DFT results

Q: What does r2SCAN+D4 give for P3N3Br6 (space group R3m, #160)?
A: The ρ_calc is 2.87 g cm⁻³ and the energy relative to the most stable decomposition products is 34 meV atom⁻¹.
Measurements on P3N3Br6 (Pnma) find a density of 3.18 g/cm³ (single crystal, X-ray).

Task: estimate the r2SCAN+rVV10 result for PtPb2 (space group Fm-3m, #225).
Answer: volume 25 A^3/atom

Task: estimate the HSE06@PBE result for zinc-blende AlAs (+0.5% axial strain in the [111] direction).
Answer: calculated lowest direct band-gap energy E_dir 2.762 eV
Experiment gives unstrained AlAs (zincblende, F-43m) a smallest direct gap of 3.03 eV (300 K, excitonic gap, photoluminescence).

Task: estimate the PBEsol, quasi-harmonic to first order result for Li3Pd4In4 (space group Pm, #6).
Answer: αL (directional mean, 300 K, PBEsol) 15.6 ppm/K, DFT-PBEsol average linear TEC in the range 300–1000 K 16.5 ppm/K and GGA-PBEsol mean Grüneisen coefficient at 300 K 1.80

Task: estimate the HSE06 result for NaCu3Te2 (space group R-3m, #166).
Answer: calculated bandgap energy 1.1 eV

Task: estimate the PBEsol result for wurtzite HgS (remark: doubtful).
Answer: linear CTE α_avg (300 K) 3.029 ppm/K and linear thermal expansion coefficient perpendicular to the c axis at 300 K 0.923 ppm/K
Experimentally, HgS (cinnabar, P3121) has a linear thermal expansion coefficient of 17.78 10⁻⁶/K (in the basal plane, 298 K). Experimentally, HgS (zincblende, F-43m) has a linear thermal expansion coefficient of 7.7 10⁻⁶/K (300 K).

Task: estimate the PBE+D3 result for α-Li2O (-2% biaxial strain parallel to (001)).
Answer: E_strain 4.613 meV atom⁻¹ and mean in-plane stress σ∥ (positive = tensile) -4.811 GPa

Task: estimate the r²SCAN result for TiMoN (space group I41md, #109).
Answer: lowest ω_opt(Γ) (< 0 if imaginary) 118.8 cm⁻¹

Task: estimate the PBE+D3(BJ) result for 1T-HfS2 (+1.5% biaxial strain parallel to (0001)).
Answer: total (electronic + ionic) dielectric constant 30
Measurements on unstrained HfS2 (CdI2 type, P-3m1) find a static permittivity of 23.1 (in the basal plane, 298 K, infrared reflectance).

Task: estimate the PBE result for Ag2MnSnSe4 (space group Pmn21, #31).
Answer: magnetic moment per atom 0.0 μ_B/atom

Q: What does r2SCAN+U give for Cu3CrF12 (space group R-3c, #167)?
A: The formation energy is -2.0 eV atom⁻¹.

Task: estimate the r²SCAN result for SnCl3 (space group C2).
Answer: formation energy -1.1 eV atom⁻¹

Task: estimate the evGW0 from PBE result for CrVO4-type InPO4 (space group Cmcm, #63).
Answer: minimum vertical QP gap in eigenvalue-only self-consistent GW with fixed W (evGW0) 6.04 eV

Q: What does r²SCAN give for NaScAs2O7 (space group C2, #5)?
A: The ρ_calc is 3.81 g cm⁻³, the energy relative to the most stable decomposition products is -23 meV atom⁻¹ and the cohesive energy of the solid is 4.91 eV atom⁻¹.

Task: estimate the r2SCAN+rVV10 result for zinc substituting for copper in CuInS2 (space group P63/mmc, #194) (site fraction 1/8) (remark: doubtful: it includes the strain energy of another functional's geometry).
Answer: energy of substitution 0.6 eV

Task: estimate the r²SCAN result for Hf8MnPd3 (space group P4/mmm).
Answer: ρ_calc 12.83 g cm⁻³, energy relative to the most stable decomposition products 30 meV atom⁻¹, cohesive energy of the solid 5.91 eV atom⁻¹ and density of states at the Fermi energy 0.69 per eV per atom

Task: estimate the r²SCAN result for Ac3Ir (space group R-3m, #166).
Answer: ρ_calc 8.88 g cm⁻³, energy relative to the most stable decomposition products 77 meV atom⁻¹, cohesive energy of the solid 4.85 eV atom⁻¹ and density of states at the Fermi energy 0.82 per eV per atom

Task: estimate the PBEsol result for B3N2As (space group I-4m2, #119).
Answer: volume 8 A^3/atom

Task: estimate the HSE06 result for LiZr3O5N (space group P3m1).
Answer: ε_inf 4.98, lowest optical phonon frequency at Γ 80 cm⁻¹ and highest zone-centre vibrational frequency including the LO shift 715 cm⁻¹

Task: estimate the PBEsol, of the electrons alone, at long wavelengths result for Na5Si(PO4)3 (space group R32).
Answer: real part of the refractive index 1.604 and birefringence 0.007

Q: What does PBEsol, harmonic give for PmCuOSe (space group P4/nmm, #129)?
A: The PBEsol wavenumber of the highest phonon mode is 565 cm⁻¹, the most negative phonon frequency (PBEsol, 0 if no imaginary modes) is 0 cm⁻¹ and the softest optical mode frequency at q = 0 in GGA-PBEsol (negative if unstable) is 64 cm⁻¹.

Task: estimate the HSE06 with spin-orbit coupling where it matters result for MgGe2As2S2 (space group R-3m, #166).
Answer: average electron effective mass 0.31 m_0

Task: estimate the r2SCAN+rVV10 result for Lu3In3SnTe7 (space group R3, #146).
Answer: lowest optical phonon frequency at Γ 42 cm⁻¹ and highest zone-centre vibrational frequency including the LO shift 148 cm⁻¹

Task: estimate the r²SCAN result for Na4GeO4 (space group P-421c, #114).
Answer: volume 13 A^3/atom

Task: estimate the r²SCAN result for CrSi2 (space group I4/mmm).
Answer: magnetic moment per atom 0.0 μ_B/atom

Task: estimate the r²SCAN result for PbICl (space group Pnma).
Answer: formation energy -1.1 eV atom⁻¹

Q: What does PBEsol give for ordered HgS0.5Te0.5 (space group P-4m2, #115)?
A: The B0 is 49 GPa.

Q: What does r²SCAN give for Mo3Mn3B8 (space group Pmm2) (remark: the magnetic order is undecided)?
A: The maximum local magnetic moment is 2.49 Bohr magnetons, the saturation magnetization is 0.00 T, the magnitude of the spin polarisation of the Fermi-level density of states is 0.0 % and the min(E_non-FM) − EFM is -1 meV per magnetic atom.

Task: estimate the VASP (PBEsol with hybrid band edges) result for a crystal of SnSe grown at anion share 1 and a temperature of 300 °C, with silver doping of 10^17 per cm³.
Answer: log₁₀(p/cm⁻³) 18.00, log10 of the solubility limit in cm⁻³ 18.27 and supersaturation of the dopant -0.170 eV

Q: What does HSE06 give for LiAlSiS4 (space group I-4, #82)?
A: The calculated bandgap energy is 4.5 eV.

Task: estimate the TPSS result for cuprite (Cu2O).
Answer: calculated lowest direct band-gap energy E_dir 0.518 eV
In experiments on Cu2O (Pn-3m), the band gap is 2.0 eV (0 K).

Q: What does r²SCAN give for ZrNbZn2 (space group Amm2, #38)?
A: The electronic density of states near the Fermi level (within about 0.2 eV) is 0.973 states/eV per atom and the ⟨vF⟩ is 3.038 10⁵ m/s.